DFT results

Ir(001) deposited on LaAlO3(10−14) (rhombohedral perovskite type)
functional: r2SCAN+rVV10 with HSE06 band edges
electron barrier: 2.27 eV

CrCoNi2S4 (P-42m)
functional: OFR2
density of states within about 0.4 eV of the Fermi level: 0.602 states/eV per atom
spin polarisation near the Fermi level: -15.05 %
largest spin moment on one atom: 1.502 μB

Sn2Ge5C (R3m)
functional: DFT (r2SCAN)
remark: without LO-TO splitting
highest zone-center phonon frequency: 514 cm-1

AuAl3In2Se8 (P-4)
functional: evGW0@r2SCAN
computed band gap: 1.5 eV

WSTe, 2D slab, bilayer, parallel stacking, S over Te
functional: r2SCAN+D3(BJ)
remark: doubtful
electron affinity: 3.1 eV

Ti2MnB6 (R-3m)
functional: DFT (PBEsol)
elastic constant C13: 107.6 GPa
elastic constant C33: 391.7 GPa
elastic constant C44: 201.7 GPa
largest spin moment on one atom: 1.999 μB
Poisson's ratio (Hill average): 0.161
longitudinal speed of sound in a polycrystal: 10.43 km/s

double perovskite Ba2ScSbO6
functional: PBE0-1/3
highest zone-centre vibration of the computed cell: 784.3 cm⁻¹

Ba2Mg(BO3)2 (R-3m), aluminum on the magnesium site (Al_Mg), at the allowed chemical potentials that minimize its formation energy
functional: r2SCAN with HSE06 band edges
formation energy with Fermi level at valence band top (charge +1): -2.90 eV
formation energy with Fermi level at valence band top (charge -1): 7.02 eV

BaSb (P-62m)
functional: r2SCAN+rVV10 and r2SCAN
electron Frohlich coupling: 0.771
electron polaron binding: 12 meV
electron polaron mass: 0.25 m_e
hole Frohlich coupling: 1.02
hole polaron binding: 16 meV
hole polaron mass: 0.77 m_e

ZrPtPb (F-43m)
functional: hybrid DFT (HSE06)
computed least direct gap: 2.05 eV
computed band gap with spin-orbit coupling: 0.98 eV

Cu6ZnIn (Pmm2)
functional: DFT (r2SCAN)
shear modulus: 39.1 GPa
Young's modulus: 107 GPa
Poisson ratio: 0.37
density: 9.06 g/cm³
hydrostatic bulk modulus: 137 GPa
universal anisotropy index: 0.77

melt-quenched amorphous TiSiN (atomic ratio Ti:Si:N = 55:20:25)
functional: DFT (r2SCAN)
remark: a learned potential made the glass
Kubo-Greenwood resistivity at 300 K: 227 μΩ cm

CuAsTe2 (Cc)
functional: r2SCAN+rVV10
formation energy: 0.1 eV/atom

CrO(PO4) (P4/n)
functional: r2SCAN+U+rVV10 shifted to the HSE06 gap
onset of direct absorption at 1 per μm: 3.40 eV
computed onset above band gap: 0.03 eV
onset of direct absorption at 10 per μm: 3.79 eV
direct absorption at 589 nm: 0.00 per μm
efficiency of an ideal solar cell 0.5 μm thick by direct absorption: 1.6 %

CsAl(NH2)4 (P4/n)
functional: r2SCAN+rVV10
shear modulus: 12.0 GPa
Young's modulus: 30.0 GPa
Poisson ratio: 0.25
density: 2.61 g/cm³
hydrostatic bulk modulus: 19.7 GPa
universal anisotropy index: 0.31

RbNbS3 (Cmc2_1)
functional: r2SCAN+rVV10
volume: 27 Å³/atom

NaTmSe2 (R-3m)
functional: DFT (PBEsol)
density of states within about 0.2 eV of the Fermi level: 2.280 states/eV per atom
mean Fermi velocity: 0.599 10⁵ m/s
spin polarisation near the Fermi level: -89.18 %
largest spin moment on one atom: 1.581 μB

Nb5Rh (Cmmm)
functional: DFT (r2SCAN)
reflectance (450 nm): 59 %
reflectance (550 nm): 67 %
reflectance (633 nm): 71 %
reflectance (650 nm): 71 %

Ba2ThMoO6 (I4/m)
functional: r2SCAN+U
formation energy: -3.2 eV/atom

Ba3SrNb2O9 (P-3m1), copper on the niobium site (Cu_Nb), sublattice concentration 1/4
functional: DFT (r2SCAN)
lattice constant a: 5.909 Å
lattice constant c: 7.505 Å
mean distance from the doped site to its 3 nearest neighbours: 1.848 Å
change in volume per atom: -3.591 %

rutile hafnia, scandium on the hafnium site (Sc_Hf)
functional: r2SCAN with HSE06 band edges
remark: further charges may be stable
emission width at 300 K (electron capture at charge 0): 0.68 eV

aluminum thiophosphate (I-4), hydrogen in an interstitial position (H_i)
functional: the study of a defect (r2SCAN, against HSE06's band edges)
defect's formation energy in mid-gap, under the growth that favours it: 1.38 eV

BaIr2Si2 (P2_1/c)
functional: DFT (r2SCAN)
mean Bader charge (Ba): 1.34 e
mean Bader charge (Ir): -1.85 e
mean Bader charge (Si): 1.18 e

ScRhAs (Pnma)
functional: DFT (r2SCAN)
volume: 16 Å³/atom